Calculated properties

[HISS] Li2TlCl3 (P-4m2): unit cell volume (Z = 1) = 138.6 Å³, volume per atom = 23.10 Å³
[r2SCAN] Rb2PtClF3 (Amm2): unit cell volume (14 atoms) = 314.6 Å³
[HSE06] CsCa(NO2)3 (R3): unit cell volume (hexagonal axes) = 527.0 Å³, number of formula units Z = 3
[LDA] Na5AgTe3 (P-62m): cell volume (Z = 1) = 271.7 Å³
[r²SCAN+rVV10] CuSnSbS4 (P4122): unit cell volume (Z = 4) = 602.6 Å³, volume per atom = 21.52 Å³
[vdW-DF-C09] Mg2Zn4S3Te3 (Cm): unit-cell volume = 596.8 Å³, number of atoms in the cell = 24
[PBE] NaAgCl2 (P3m1): cell volume V (Z = 3) = 270.7 Å³, volume per atom = 22.56 Å³
[r²SCAN+rVV10] Rb2Pt3NpS6 (Fmmm): cell volume V (Z = 8) = 2341 Å³, volume per atom = 24.39 Å³